First-principles data

| crystal | space group | method | remark | result |
|---|---|---|---|---|
| tetragonal strontium tungstate | - | DFT-r2SCAN | - | conventional cell volume 354.0 Å³; number of formula units Z 4 |
| tetragonal SrAg₂O₂ | I4₁/amd | DFT-PBEsol | - | cell volume V (20 atoms) 327.1 Å³; volume per atom 16.36 Å³ |
| tetragonal TiIn | P4/mmm | PET-OMat-S (machine-learned potential) | - | volume of the conventional unit cell (2 atoms) 38.45 Å³; volume per atom 19.22 Å³ |
| rock salt tin selenide | - | MS0 | doubtful: the cell's symmetry or starting geometry may have kept it from a lower structure | cell volume 215.7 Å³; number of atoms in the cell 8 |
| orthorhombic WSb₂ | Pnnm | WC | - | volume of the conventional unit cell (Z = 2) 137.8 Å³ |
| triclinic Sr₃Nb₃Mo₄S₁₄F₃ | P1 | DFT-r2SCAN | - | unit cell volume (Z = 1) 541.4 Å³ |
| CaB6 | Pm-3m | DFT-PBEsol | - | unit cell volume 70.42 Å³; number of formula units Z 1 |
| cesium tin(IV) iodide double perovskite | - | RPBE | - | volume of the conventional unit cell (36 atoms) 2058 Å³; volume per atom 57.17 Å³ |
| trigonal BaSi2 | P-3m1 | DFT-PBEsol | - | unit cell volume (3 atoms) 73.68 Å³ |
| tetragonal TaPd₂Ni | I4/mmm | DFT-r2SCAN | - | unit cell volume 114.0 Å³; number of atoms in the cell 8 |
| tetragonal ScPtCu₂ | P4/mmm | DFT-r2SCAN | - | volume of the unit cell (Z = 1) 58.52 Å³ |
| HfMo2Si2 | I4/mmm | PET-OMat-S (machine-learned potential) | - | cell volume 163.7 Å³; number of formula units Z 2 |
| full-Heusler LiIrGa₂ | - | DFT-PBE | - | unit-cell volume 229.3 Å³; number of formula units Z 4; volume per atom 14.33 Å³ |
| Sn5Si3 | P-43m | PET-OMAD-S (machine-learned potential) | - | unit cell volume 230.0 Å³; number of formula units Z 1; volume per atom 28.75 Å³ |
| cubic Li₂MgSn | F4̄3m | r²SCAN+rVV10 | - | volume of the conventional unit cell (Z = 4) 307.7 Å³ |
| orthorhombic CrCo₂Os | Cmcm | DFT-r2SCAN | - | unit cell volume (Z = 4) 190.7 Å³ |
| CuCl | Fm-3m | GFN1-xTB (tight binding) | - | unit cell volume 133.9 Å³; number of atoms in the cell 8; volume per atom 16.74 Å³ |
| tetragonal LiPbN | P4₂/mmc | PET-MAD-S 1.6 (machine-learned potential) | - | volume of the conventional unit cell 101.3 Å³; number of formula units Z 2; volume per atom 16.89 Å³ |
| tetragonal La₂RhCuC | P4/mmm | HSE12+SOC | - | unit cell volume 108.6 Å³; number of atoms in the cell 5 |
| tetragonal SrLa₃Zn₂ | P4/mmm | DFT-r2SCAN | - | cell volume V 199.1 Å³; number of atoms in the cell 6; volume per atom 33.18 Å³ |
| tetragonal HfNbRu₂Mo₄ | P4/mmm | DFT-PBEsol | - | volume of the unit cell (Z = 1) 124.3 Å³; volume per atom 15.54 Å³ |
| monoclinic Na₄Ni₅Pd | Cm | HISS | doubtful | cell volume V (Z = 2) 406.2 Å³ |
| monoclinic TaW₇ | C2/m | DFT-HSE06 | - | volume of the conventional unit cell (Z = 2) 256.5 Å³; volume per atom 16.03 Å³ |
| LaAu3Si2 | Cmcm | r²SCAN+rVV10 | - | volume of the conventional unit cell 457.2 Å³; number of atoms in the cell 24; volume per atom 19.05 Å³ |
| B2 PdAl | Pm-3m | CHGNet 0.3.0 (machine-learned potential) | - | unit cell volume 29.12 Å³; number of atoms in the cell 2 |
| monoclinic IrSiTe | P2₁/c | PET-MAD-S 1.6 (machine-learned potential) | - | conventional cell volume (Z = 4) 233.2 Å³ |
| BeIr2Se4 | Fd-3m | DFT-r2SCAN | - | unit cell volume (56 atoms) 1077 Å³ |
| TiCo | Pm-3m | PET-OMat-S (machine-learned potential) | - | unit cell volume 26.54 Å³; number of formula units Z 1 |
| La3Ir7Zn2 | R-3m | DFT-r2SCAN | - | unit-cell volume (hexagonal axes, 36 atoms) 655.2 Å³ |
| Sc3Au2Al4 | C2/m | DFT-PBEsol | - | unit-cell volume 322.0 Å³; number of formula units Z 2 |
| tetragonal NaPdSi | P4/nmm | DFT-r2SCAN | - | cell volume V (Z = 2) 120.0 Å³ |
| monoclinic NiCo₃S₄ | C2 | DFT-r2SCAN | - | conventional cell volume 278.4 Å³; number of formula units Z 2 |